Computed values

Q: What does r2SCAN meta-GGA give for Sc2HfSe4 [Cmmm]?
A: The unit cell volume (Z = 2) is 314.9 Å³.

Q: What does SevenNet-0+D3(BJ) (machine-learned potential) give for paraelectric LiTaO3?
A: The unit cell volume (hexagonal axes) is 321.3 Å³ and the number of atoms in the cell is 30.

Task: estimate the r2SCAN meta-GGA result for VRh4Pt4 [I4/mmm, No. 139].
Answer: unit cell volume 256.7 Å³, number of formula units Z 2 and volume per atom 14.26 Å³

Q: What does HSE06 hybrid DFT give for V3Rh5 [Amm2]?
A: The cell volume (16 atoms) is 210.9 Å³.

Q: What does r2SCAN meta-GGA give for Li3GaP2 [Cmce, No. 64]?
A: The unit-cell volume (Z = 8) is 786.7 Å³.

Task: estimate the DFT (PBEsol) result for InAsS3Se [P1, No. 1].
Answer: unit cell volume 154.1 Å³, number of formula units Z 1 and volume per atom 25.68 Å³

Q: What does PET-OMat-S (machine-learned potential) give for hcp Hf [P63/mmc, No. 194]?
A: The cell volume (2 atoms) is 44.82 Å³.

Task: estimate the DFT (PBEsol) result for GaAl3PAs3 [P3m1, No. 156].
Answer: volume of the unit cell 177.3 Å³, number of atoms in the cell 8 and volume per atom 22.17 Å³